Crystal  Symmetry  Method  Remark  Result
La3CuO2S3  Pnma  r2SCAN with HSE06 band edges  -  p-type doping limit above the VBM -0.45 eV; n-type pinning energy below the conduction band minimum 0.42 eV
NASICON-type NaHf2(AsO4)3  -  r2SCAN with HSE06 band edges  only lower bounds  p-type doping limit above the VBM 1.78 eV
Cu2HgSiTe2Se2  C2  r2SCAN+rVV10 with HSE06 band edges  -  p-type doping limit above the VBM -0.21 eV; n-type pinning energy below the conduction band minimum 0.39 eV
HfSe3  P21/m  r2SCAN+rVV10 with HSE06 band edges  -  p-type doping limit above the VBM -0.83 eV; n-type pinning energy below the conduction band minimum -0.83 eV